First-principles data

PBE+D3(BJ) predicts that YCl3 in C2/m has a static εr of 6.

r²SCAN predicts that orthorhombic CdMgSSe in Pmm2 has a static εr of 8.

r²SCAN gives monoclinic AgPt(CN)₃ in Cc a static εr of 3.

PBEsol predicts that tetragonal B₂Te₅ in I4/m (remark: doubtful) has a static εr of 25.